DFT results

r²SCAN run on barium dodecahydro-closo-dodecaborate (BaB₁₂H₁₂) in P31c, neutral boron vacancy, Wyckoff position 6c at (0.21, 0.7, 0.26), B-rich limit finished: energy of formation = 3.90 eV
DFT-LDA run on Sr₂MgPd₄Sb₃ in P4̄m2, neutral antimony vacancy (5-fold site), relative to the pure elements, supercell of 30 atoms (remark: doubtful: it includes the strain energy of another functional's geometry) finished: energy of formation = 3.35 eV
PET-MAD-S 1.6 (machine-learned potential) run on In₅AlAs₄Sb₂ in P1, neutral arsenic on the indium site (site 1 of 5), relative to the pure elements, supercell of 24 atoms finished: energy of formation = 1.81 eV
r2SCAN+U run on Ba₃NiIr₂O₉ in P6₃/mmc, neutral oxygen vacancy, oxygen-rich environment, crystallographic site 12k at (x, y, z) = (0.17, 0.34, 0.58) finished: energy of formation = 3.01 eV
r²SCAN run on RbGe₃TaO₉ in P6̄c2, neutral oxygen vacancy, oxygen-rich environment, crystallographic site 6k at (x, y, z) = (0.4, 0.26, 0.25) finished: energy of formation = 3.64 eV
r2SCAN+rVV10 run on Mg₃Y₃RhPd₂ in P31m, neutral native magnesium interstitial, relative to the pure elements, supercell of 27 atoms finished: energy of formation = 2.76 eV
r²SCAN run on Cu2HgSiS4 in Pmn21, neutral Cu vacancy, Cu-rich finished: energy of formation = 0.50 eV
r2SCAN+SOC run on AgAuS2 in P21/c, neutral Ag vacancy, 32-atom cell, from the pure elements (remark: doubtful: it includes the strain energy of another functional's geometry) finished: energy of formation = 1.07 eV
r2SCAN+U run on calcium ferrate(IV) (CaFeO₃) in Pnma, neutral iron vacancy, in the iron-rich limit finished: energy of formation = 6.73 eV
GGA-PBEsol run on CsK₂CdF₅ in Immm, neutral potassium on the cesium site, relative to the pure elements, supercell of 36 atoms finished: energy of formation = 0.21 eV
HSE run on Pt₂NiCu₅ in Pbam, neutral copper on the nickel site, relative to the pure elements, supercell of 32 atoms (remark: doubtful: it includes the strain energy of another functional's geometry) finished: energy of formation = -0.40 eV
r²SCAN run on CsNa₂As in Pmmn, neutral arsenic vacancy, relative to the pure elements, supercell of 32 atoms finished: energy of formation = 3.19 eV